Simulation summary

SrBiO2(NO3) (space group #8) by DFT (r2SCAN) => hole effective mass at 3 degrees from the crystallographic c direction 1.9 m0, hole eff. mass (b direction) 2.4 m0, hole mass 3° off the bc-plane normal 3.0 m0
FrCr5Te8 (space group #12) by r²SCAN+rVV10 => DOS(E_F) 0.20 per eV per atom
MgCdZnS3 (space group #160) by DFT (PBEsol) => softest optical mode frequency at q = 0 (negative if unstable) 43.68 cm^-1, mean high-frequency relative permittivity 5.420, long-wavelength index of refraction (isotropic average) 2.328, double refraction (n_e − n_o) -0.013
YCrI6 (space group #5) by r²SCAN+U+rVV10 => E_hull 28 meV per atom, ρ_calc 4.86 g/cm³, ΔE_f with SOC -1.051 eV per atom
Ac5Sn2O12 (space group #12) by DFT (r2SCAN) => total spin moment M_spin with spin–orbit coupling (SOC) 0.80 μB per formula unit
Pt2Ge3 (space group #62), Pt 4f core electrons, reference: platinum, in space group 225 by DFT (r2SCAN) => Fermi-level-referenced binding energy (BE) 72.28 eV, XPS chemical shift 1.21 eV, core-level shift excluding final-state screening 0.48 eV, final-state contribution to the CLS 0.73 eV
Ca2Ir12P7 (space group P-3) by DFT (r2SCAN) => mean imaginary dielectric constant ε₂ due to interband transitions at wavelengths of 800 to 2500 nm 24
Rb2NaTl3Br6 (space group #12) by r²SCAN+rVV10 shifted to the HSE06 gap => lowest photon energy with direct absorption coefficient α_dir ≥ 1 μm⁻¹ 4.17 eV, theoretical onset–gap separation (E_onset − E_gap) 0.17 eV, lowest photon energy with direct absorption coefficient α_dir ≥ 10 μm⁻¹ 4.85 eV, absorption coefficient at 589 nm from direct transitions 0.00 per μm, η_max of an ideal 0.5 μm thick solar cell (direct transitions only) 0.0 %
NaTl3MnCl6 (space group #167) by r²SCAN+U+rVV10 => mean atomic volume 26.8 Å3/atom
Rb4BiPu3Se8 (space group #166) by r²SCAN+rVV10 => E_hull 0.0 meV per atom, E_coh 4.02 eV per atom, ρ_calc 6.27 g/cm³, ΔE_f with SOC -1.567 eV per atom
Pt by PBEsol + spin-orbit coupling => superconducting critical temperature T_c at μ* = 0.10 1.0 K, superconducting critical temperature T_c at μ* = 0.16 0.23 K
BaTeO3 (space group Pnma) by DFT (r2SCAN) => effective electron mass in the b direction 1.3 m0, m_e*[001] 1.4 m0, electron effective mass along the a axis 4.2 m0